Calculated properties

BaLaNiO₄ (Cmcm, #63); PBEsol+DMFT; electronic specific-heat coefficient γ 7.567 mJ/(mol K²)
ZrPd2Cd (Fm-3m), on the lattice of ZrPd2In; PBEsol+DMFT; electronic specific-heat coefficient γ 6.504 mJ/(mol K²)
W2IrRh (Pmm2); PBEsol+DMFT; electronic specific-heat coefficient γ 6.364 mJ/(mol K²)
NdCo₂As₂ (I4/mmm, #139), (101) face, 7.4 Å thick layer; PBEsol+DMFT; electronic specific-heat coefficient γ 14.035 mJ/(mol K²)